According to r2SCAN+SOC, holes in BaAgScS3 (P21/m) (remark: The undoped crystal's own electrons and holes change the coefficient by 10 μV/K or more up to 10¹⁸ per cm³ at 900 K, and the second set's often at heavier doping and lower temperature too. Those values hang on the gap, and on giving electrons and holes the same relaxation time. r2SCAN usually makes a gap too narrow. HSE06 gives these bands a gap of 1.66 eV) has a Seebeck coefficient at 600 K (doping 1e+18 per cm³) of 612 μV/K, a Seebeck coefficient at 600 K (doping 1e+19 per cm³) of 414 μV/K, a Seebeck coefficient at 600 K (doping 1e+20 per cm³) of 223 μV/K and a Seebeck coefficient at 600 K (doping 1e+21 per cm³) of 56 μV/K.

At the r2SCAN+SOC level, holes in BaAl2(P2O7)2 (P-1, no. 2) shows a Seebeck coefficient at 600 K (doping 1e+18 per cm³) of 784 μV/K, a Seebeck coefficient at 600 K (doping 1e+19 per cm³) of 585 μV/K, a Seebeck coefficient at 600 K (doping 1e+20 per cm³) of 387 μV/K and a Seebeck coefficient at 600 K (doping 1e+21 per cm³) of 189 μV/K.

According to HSE06+SOC, holes in Ba2S3 (I41md) has a Seebeck coefficient at 600 K (doping 1e+18 per cm³) of 692 μV/K, a Seebeck coefficient at 600 K (doping 1e+19 per cm³) of 494 μV/K, a Seebeck coefficient at 600 K (doping 1e+20 per cm³) of 296 μV/K and a Seebeck coefficient at 600 K (doping 1e+21 per cm³) of 102 μV/K.

According to r2SCAN+SOC, electrons as charge carriers in Sr2CaSe3 (P-3m1, no. 164) has a Seebeck coefficient at 600 K (doping 1e+18 per cm³) of -582 μV/K, a Seebeck coefficient at 600 K (doping 1e+19 per cm³) of -385 μV/K, a Seebeck coefficient at 600 K (doping 1e+20 per cm³) of -196 μV/K and a Seebeck coefficient at 600 K (doping 1e+21 per cm³) of -61 μV/K.

At the r2SCAN+SOC level, holes in Cs3BAs2 (C2/c, no. 15) shows a Seebeck coefficient at 600 K (doping 1e+18 per cm³) of 756 μV/K, a Seebeck coefficient at 600 K (doping 1e+19 per cm³) of 557 μV/K, a Seebeck coefficient at 600 K (doping 1e+20 per cm³) of 359 μV/K and a Seebeck coefficient at 600 K (doping 1e+21 per cm³) of 163 μV/K.

According to r2SCAN+SOC, electrons as charge carriers in Cd3BeS4 (I-42m, no. 121) has a Seebeck coefficient at 600 K (doping 1e+18 per cm³) of -384 μV/K, a Seebeck coefficient at 600 K (doping 1e+19 per cm³) of -197 μV/K and a Seebeck coefficient at 600 K (doping 1e+20 per cm³) of -64 μV/K.

According to HSE06+SOC, holes in Cu2AlBS4 (I-4, no. 82) has a Seebeck coefficient at 600 K (doping 1e+18 per cm³) of 740 μV/K, a Seebeck coefficient at 600 K (doping 1e+19 per cm³) of 542 μV/K, a Seebeck coefficient at 600 K (doping 1e+20 per cm³) of 349 μV/K and a Seebeck coefficient at 600 K (doping 1e+21 per cm³) of 178 μV/K.

According to HSE06+SOC, electrons as charge carriers in CaLu2O4 (Fd-3m, no. 227) has a Seebeck coefficient at 600 K (doping 1e+18 per cm³) of -469 μV/K, a Seebeck coefficient at 600 K (doping 1e+19 per cm³) of -274 μV/K and a Seebeck coefficient at 600 K (doping 1e+20 per cm³) of -107 μV/K.

According to HSE06+SOC, electrons in SrCrO4 (P21/c) (remark: The electrons are so heavy that they may hop rather than move in bands, which the calculation assumes) has a Seebeck coefficient at 600 K (doping 1e+18 per cm³) of -854 μV/K, a Seebeck coefficient at 600 K (doping 1e+19 per cm³) of -655 μV/K, a Seebeck coefficient at 600 K (doping 1e+20 per cm³) of -457 μV/K and a Seebeck coefficient at 600 K (doping 1e+21 per cm³) of -258 μV/K.

At the HSE06+SOC level, holes in PbC12N4H10Cl2 (P-1, no. 2) shows a Seebeck coefficient at 600 K (doping 1e+18 per cm³) of 732 μV/K, a Seebeck coefficient at 600 K (doping 1e+19 per cm³) of 534 μV/K, a Seebeck coefficient at 600 K (doping 1e+20 per cm³) of 335 μV/K and a Seebeck coefficient at 600 K (doping 1e+21 per cm³) of 130 μV/K.

At the HSE06+SOC level, holes in titanium aluminium carbide 312 (P6_3/mmc, no. 194) shows a Seebeck coefficient at 600 K (doping 1e+18 per cm³) of 10 μV/K, a Seebeck coefficient at 600 K (doping 1e+19 per cm³) of 10 μV/K, a Seebeck coefficient at 600 K (doping 1e+20 per cm³) of 11 μV/K and a Seebeck coefficient at 600 K (doping 1e+21 per cm³) of 14 μV/K.

According to r2SCAN+SOC, holes in KNaS2O7 (P-1, no. 2) (remark: The holes are so heavy that they may hop rather than move in bands, which the calculation assumes) has a Seebeck coefficient at 600 K (doping 1e+18 per cm³) of 844 μV/K, a Seebeck coefficient at 600 K (doping 1e+19 per cm³) of 646 μV/K, a Seebeck coefficient at 600 K (doping 1e+20 per cm³) of 448 μV/K and a Seebeck coefficient at 600 K (doping 1e+21 per cm³) of 248 μV/K.